First-principles data

K₃AgO₂ (space group Ibam, No. 72) | DFT (r2SCAN) | conduction-band effective mass 0.75 m_0
V₂WO₈ (space group P1, No. 1), P1 order with 75% unlike pairs | DFT-PBEsol | conduction-band effective mass 1.15 m_0
Fr₂AsOF₅ (space group I4mm, No. 107) | r2SCAN+D3(BJ) | conduction-band effective mass 0.66 m_0
Rb5PuO6 (space group C2/m) | DFT (r2SCAN) | conduction-band effective mass 30.00 m_0